First-principles data

* monoclinic AmNa₃F₆ (P2₁/c, #14): r2SCAN energy above the hull (EAH) 97 meV/atom, energy of cohesion 4.38 eV per atom, ρ_calc 4.82 g/cm^3, ΔEf with SOC -3.313 eV per atom
* triclinic Mo₂ZnO₄ (P1̄, #2): r2SCAN+U energy above the hull (EAH) 123 meV/atom, ρ_calc 5.97 g/cm^3
* tetragonal NiCuLiF₆ (P4₂nm, #102): r2SCAN+U energy above the hull (EAH) 0.0 meV/atom, ρ_calc 4.30 g/cm^3
* monoclinic TiCrAgS₄ (P2, #3): r2SCAN energy above the hull (EAH) 17 meV/atom, energy of cohesion 4.32 eV per atom, ρ_calc 4.16 g/cm^3
* triclinic C₄H₂₆B₁₄N₄O₂₆ (P1̄, #2): r2SCAN+rVV10 energy above the hull (EAH) 33 meV/atom, energy of cohesion 5.24 eV per atom, ρ_calc 1.81 g/cm^3
* triclinic KNi₃AlSi₃O₁₂H₂ (P1, #1): r2SCAN+U energy above the hull (EAH) 0.0 meV/atom, ρ_calc 3.48 g/cm^3
* monoclinic Ga₂Ca₃Cl₈ (C2/m, #12): r2SCAN+rVV10 energy above the hull (EAH) 101 meV/atom, energy of cohesion 3.92 eV per atom, ρ_calc 2.34 g/cm^3
* monoclinic AuPbF₅ (C2/c, #15): r2SCAN+rVV10 energy above the hull (EAH) 41 meV/atom, energy of cohesion 3.41 eV per atom, ρ_calc 7.13 g/cm^3, ΔEf with SOC -1.755 eV per atom
* monoclinic V₂BaF₁₂ (C2, #5): r2SCAN+rVV10 energy above the hull (EAH) 0.0 meV/atom, energy of cohesion 4.79 eV per atom, ρ_calc 3.69 g/cm^3
* rhombohedral AuSr₂N (R3̄m, #166): r2SCAN energy above the hull (EAH) 8 meV/atom, energy of cohesion 3.69 eV per atom, ρ_calc 6.62 g/cm^3, ΔEf with SOC -0.715 eV per atom
* monoclinic ScAgBaS₃ (P2₁/m, #11): r2SCAN energy above the hull (EAH) 25 meV/atom, energy of cohesion 4.75 eV per atom, ρ_calc 4.59 g/cm^3
* Cs3Np2OCl10 (C2/m): r2SCAN+U energy above the hull (EAH) 13 meV/atom, ρ_calc 3.70 g/cm^3
* triclinic C₁₂H₁₂N₄O₂S (P1̄, #2): r2SCAN+rVV10 energy above the hull (EAH) 294 meV/atom, energy of cohesion 4.86 eV per atom, ρ_calc 1.59 g/cm^3
* orthorhombic PuKI₄ (Cmc2₁, #36): r2SCAN+U energy above the hull (EAH) 60 meV/atom, ρ_calc 4.40 g/cm^3
* tetragonal Ag₃NaCl₄ (I4̄2m, #121): r2SCAN+rVV10 energy above the hull (EAH) 72 meV/atom, energy of cohesion 2.96 eV per atom, ρ_calc 4.51 g/cm^3
* tetragonal In₂CdSrCl₆ (P4mm, #99): r2SCAN+rVV10 energy above the hull (EAH) 99 meV/atom, energy of cohesion 3.26 eV per atom, ρ_calc 3.41 g/cm^3
* monoclinic PuCa₂NaO₆ (P2₁/c, #14): r2SCAN+U energy above the hull (EAH) 0.0 meV/atom, ρ_calc 5.41 g/cm^3
* tetragonal SnCdNa₂S₄ (I4̄, #82): r2SCAN+rVV10 energy above the hull (EAH) 49 meV/atom, energy of cohesion 3.36 eV per atom, ρ_calc 3.25 g/cm^3, ΔEf with SOC -0.936 eV per atom
* NaCrSe2 (R-3m): r2SCAN energy above the hull (EAH) 0.0 meV/atom, energy of cohesion 3.51 eV per atom, ρ_calc 4.67 g/cm^3
* NiMnSc2O6 (P21/c): r2SCAN+U energy above the hull (EAH) 22 meV/atom, ρ_calc 5.05 g/cm^3
* orthorhombic YPS (Pnma, #62): r2SCAN energy above the hull (EAH) 0.0 meV/atom, energy of cohesion 5.29 eV per atom, ρ_calc 4.20 g/cm^3
* monoclinic V₂ZrO₆ (Cm, #8): r2SCAN+U energy above the hull (EAH) 63 meV/atom, ρ_calc 4.72 g/cm^3
* triclinic C₁₈H₁₅NO₃ (P1̄, #2): r2SCAN+rVV10 energy above the hull (EAH) 183 meV/atom, energy of cohesion 5.23 eV per atom, ρ_calc 1.44 g/cm^3
* triclinic Cu₂V₃P₆TeO₂₄ (P1, #1): r2SCAN+U energy above the hull (EAH) 41 meV/atom, ρ_calc 3.75 g/cm^3, ΔEf with SOC -2.183 eV per atom